Calculated properties

Zn2PCl (I-42d) / PBE0-1/3 / volume of the unit cell: 357.6 Å³ / number of atoms in the cell: 16
GaAlBAs2P (C2) / r²SCAN / cell volume: 450.4 Å³ / number of atoms in the cell: 24
Mn3Si (Pm-3n) / GGA-PBEsol / volume of the conventional unit cell (Z = 2): 84.87 Å³ / volume per atom: 10.61 Å³
PtPd3Lu4Si4 (C2) / r²SCAN / volume of the unit cell: 461.5 Å³ / number of formula units Z: 2 / volume per atom: 19.23 Å³
Ti3Zn2Ga (P4/mmm) / r²SCAN / conventional cell volume (Z = 1): 92.46 Å³ / volume per atom: 15.41 Å³
gallium vanadate (C2/m) / PET-OMat-S (machine-learned potential) / volume of the conventional unit cell (24 atoms): 285.0 Å³
aluminum tantalate (P-4m2) / GGA-PBEsol / conventional cell volume (6 atoms): 58.65 Å³
Ni6CrP (P4/mmm) / r²SCAN / conventional cell volume (8 atoms): 86.30 Å³
V4Ti4CN7 (Amm2) / MACE-MPA-0 (machine-learned potential) / cell volume (32 atoms): 290.5 Å³
beta-quartz germanium dioxide (P6222) / SevenNet-l3i5 (machine-learned potential) / unit-cell volume: 151.0 Å³ / number of formula units Z: 3
orthorhombic molybdenum nickel boride / r²SCAN / unit cell volume (10 atoms): 102.1 Å³
Ba3HfZr2O9 (P-3m1) / GGA-PBEsol / unit-cell volume (Z = 1): 218.0 Å³
TaPb2FeO6 (C2/m) / MACE-MPA-0 (machine-learned potential) / volume of the unit cell (Z = 2): 265.7 Å³
ZnCuPb2O4 (P4/mmm) / r²SCAN / unit cell volume (Z = 1): 126.1 Å³ / volume per atom: 15.76 Å³
Ir2WSi2 (P-3m1) / LDA / conventional cell volume: 72.21 Å³ / number of formula units Z: 1
Ti2Au2Al3Ga (Fmmm) / GGA-PBEsol / unit cell volume (32 atoms): 497.2 Å³
BaPtSn3 (I4mm) / MACE-MPA-0 (machine-learned potential) / cell volume V (Z = 2): 279.6 Å³
stibnite (antimony trisulfide) / rev-vdW-DF2 / unit cell volume (20 atoms): 489.4 Å³
Nb2SrBa2As4 (Pmn21) / r²SCAN / volume of the conventional unit cell (Z = 2): 517.7 Å³ / volume per atom: 28.76 Å³
CsMgIrCl6 (P312) / PET-MAD-S 1.6 (machine-learned potential) / cell volume V (9 atoms): 271.0 Å³
Zn2Y (P-62m) / GGA-PBEsol / unit cell volume: 170.5 Å³ / number of formula units Z: 3
zinc metastannate (I4/mcm) / SevenNet-0 (machine-learned potential) / cell volume V (Z = 4): 244.8 Å³ / volume per atom: 12.24 Å³
Mo (Im-3m) / GGA-PBEsol / cell volume (2 atoms): 31.01 Å³ / volume per atom: 15.50 Å³
Al2AgAu6 (Fmmm) / HSE / unit cell volume: 608.9 Å³ / number of atoms in the cell: 36 / volume per atom: 16.91 Å³
RuCsAs (P4/nmm) / GGA-PBE / unit-cell volume: 217.3 Å³ / number of atoms in the cell: 6
Mg2SSe (R-3m) / GGA-PBEsol / unit cell volume (hexagonal axes): 225.5 Å³ / number of formula units Z: 3 / volume per atom: 18.79 Å³
Cr4TaSc (F-43m) / r²SCAN / unit cell volume (24 atoms): 337.2 Å³
Li7NaSe4 (P-43m) / PET-OMat-S (machine-learned potential) / volume of the conventional unit cell: 230.6 Å³ / number of formula units Z: 1
defect-spinel aluminum sulfide / r²SCAN / volume of the conventional unit cell: 1489 Å³ / number of formula units Z: 16
Al5Cu3NiPt (P4mm) / HSE / cell volume (10 atoms): 131.5 Å³
Zn5S3Se2 (R3m) / MACE-MPA-0+D3(BJ) (machine-learned potential) / unit-cell volume (hexagonal axes, 30 atoms): 624.0 Å³
AlSbTeSe2 (Pnma) / r2SCAN+rVV10 / unit cell volume (Z = 4): 527.2 Å³